Calculated properties

- NaInS2 [R-3m]: PET-OMAD-S (machine-learned potential) bulk modulus 48 GPa
- GdTh2Sb3 [P6_3/mmc]: r²SCAN+rVV10 bulk modulus 76 GPa